Computed values

an estimate of Ce³⁺'s light (r2SCAN+U ΔSCF and a learned potential's force constants, scaled to measurement) predicts that CaSn(PO4)2 (C2/m) has an estimated energy of Ce³⁺'s 5d-4f emission of 3.82 eV.
an estimate of Ce³⁺'s light (r2SCAN+U ΔSCF and a learned potential's force constants, scaled to measurement) predicts that Ca3Al2Hf2SiO12 (I41/acd) has an estimated energy of Ce³⁺'s 5d-4f emission of 2.70 eV.